DFT results

Crystal & Symmetry & Case & Theory & Remark & Result \\
\hline
amorphous Si51Ca49 oxynitride with 39% N & - & - & r2SCAN+rVV10 & a learned potential made the glass; this method failed its lab check; its conductivities tend to be low & Allen-Feldman thermal conductivity (100 K) 0.474 W/(m K); Allen-Feldman thermal conductivity (150 K) 0.656 W/(m K); Allen-Feldman thermal conductivity (200 K) 0.775 W/(m K); Allen-Feldman thermal conductivity (250 K) 0.856 W/(m K); Allen-Feldman thermal conductivity (400 K) 0.989 W/(m K); Allen-Feldman thermal conductivity (500 K) 1.03 W/(m K) \\
BSF & Amm2 & - & r2SCAN+rVV10 shifted to the HSE06 gap & - & computed onset above band gap 0.37 eV; onset of direct absorption at 10 per μm 3.98 eV; direct absorption at 589 nm 0.00 per μm; efficiency of an ideal solar cell 0.5 μm thick by direct absorption 0.0 % \\
RbCsTe2 & Pmc2_1, #26 & +1% (001) biaxial strain & DD-r2SCANH & - & computed smallest direct gap 2.523 eV \\
AuCo2Ge4 & R-3m, #166 & - & r2SCAN & - & reflectance (450 nm) 51 %; reflectance (550 nm) 50 %; reflectance (633 nm) 52 %; reflectance (650 nm) 53 % \\
Mn2MgO8 & P-3m1, #164 & isolated sheet, 2-layer slab & rVV10 & - & cleavage energy 0.3 J/m² \\
aluminum thiophosphate (AlPS4) & P-42c, #112 & S 2p3/2 core-level photoemission & HSE06 & - & binding energy from the valence band top 160.75 eV \\
Ru2PrSi2 & I4/mmm, #139 & - & r2SCAN & - & shear modulus 86.3 GPa; Young's modulus 214 GPa; Poisson ratio 0.24; density 7.57 g/cm³; hydrostatic bulk modulus 132 GPa; universal anisotropy index 0.30 \\
Be2Cu & Fddd, #70 & - & r2SCAN & - & volume 9 Å³ per atom \\
SmEr3S6 & P21/m & - & r2SCAN & - & shear modulus 38.1 GPa; Young's modulus 98.6 GPa; Poisson ratio 0.29; density 6.12 g/cm³; hydrostatic bulk modulus 79.7 GPa; universal anisotropy index 0.28 \\
SrZrSb2 & R-3m & - & r2SCAN+rVV10 & - & wavelength (dip in reflectance) 540 nm; reflectance (dip in reflectance) 29 % \\
C14H5AsO5S2W & P-1, #2 & - & r2SCAN+rVV10 & - & energy above hull 408 meV/atom; cohesive energy 5.60 eV/atom; density 2.50 g/cm³; formation energy with spin-orbit coupling -0.184 eV/atom \\
C9H10EuN3O9 & P-1 & - & r2SCAN+rVV10 & - & bulk over shear modulus 2.45; longitudinal sound speed 3.99 km/s; transverse sound speed 2.05 km/s; mean sound speed 2.29 km/s; Debye temperature 317 K; minimum lattice thermal conductivity 0.97 W/(m K) \\
amorphous Al0.6B0.4O1.5/GaN interface & - & - & dielectric-dependent PBE0 & a learned potential made the glass & computed insulator gap 8.324 eV \\
Ti2InBr8 & C2/m, #12 & - & HSE06 & - & computed least direct gap 1.07 eV \\
K2Cu2ThS4 & C2/m & - & HSE06 & - & electronic permittivity 4.95; refractive index 2.23; birefringence 0.387; reflectance below the gap 0.144; electronic polarisability 28.3 Å³ per formula unit \\
SnMg2SiP4 & I-4, #82 & - & r2SCAN & - & density 2.895 g/cm³; mean distance to the nearest neighbour 2.361 Å; lattice constant a 5.800 Å; lattice constant c 10.89 Å; mean distance from the Mg site to its 4 nearest neighbours 2.547 Å \\
Ag2PdF6 & P42/mnm & - & r2SCAN & has imaginary modes & most imaginary phonon frequency -15 cm-1; highest phonon frequency 560 cm-1; highest longitudinal phonon frequency at gamma 551 cm-1 \\
Li2Cu2TiS4 & I-42m & (001) surface, 5.6 Å film & r2SCAN & - & surface electron affinity 2.0 eV \\
PtRuFeNb & Pmmm, #47 & - & r2SCAN & - & site moments (Nb) -0.38 μB; site moments (Fe) 2.91 μB; site moments (Ru) 0.35 μB; site moments (Pt) 0.08 μB \\
CuCa2F6 & Cmce, #64 & - & r2SCAN+U & - & nearest neighbours (Cu–F) 1.90 Å; nearest neighbours (Ca–F) 2.31 Å \\
Al3Co4Ta & I4/mmm, #139 & - & r2SCAN+SOC & - & spin magnetisation 0.27 T \\
Pt9Ta2Mg & P4/mmm, #123 & - & r2SCAN & - & states at the Fermi level per eV per atom of its element (Ta 5d) 0.17; states at the Fermi level per eV per atom of its element (Pt 5d) 0.046 \\
Al3Sr3Ge2SbO14 & P321, #150 & - & r2SCAN & - & refractive indices for light polarised (across c) 1.744; refractive indices for light polarised (along c) 1.755 \\
MoTiCN & P-3m1, #164 & - & PET-OMat-S (machine-learned potential) & - & volume 10 Å³ per atom \\
PtRhMg2 & P4/mmm, #123 & - & r2SCAN & - & states at the Fermi level 0.31 per eV per atom \\
TeS7Br2 & Pnma & - & r2SCAN+rVV10 & - & mean electron effective mass 2.10 electron masses \\
V4SiTe4 & Pbam, #55 & - & r2SCAN+rVV10 & - & states at the Fermi level 0.31 per eV per atom \\
Co2ClF3 & C2/m & - & r2SCAN+U+rVV10 & - & nearest neighbours (Co–F) 2.03 Å; nearest neighbours (Co–Cl) 2.41 Å \\
TiFrBr3 & C2/m, #12 & - & r2SCAN+U+rVV10 & - & distance to the next valence band of its spin 0.01 eV \\
BiCuO2 & C2/m & - & HSE06 & - & electronic permittivity 5.09; refractive index 2.26; birefringence 0.242; reflectance below the gap 0.149; electronic polarisability 9.48 Å³ per formula unit \\
NaTeI4 & I-4m2, #119 & - & r2SCAN+rVV10 & - & permittivity at 633 nm (ε1) 0.10; permittivity at 633 nm (ε2) 2.8 \\
BiSb3GeTe7 & P-3m1 & random alloy & HSE06 & - & computed gap bowing -0.05 eV \\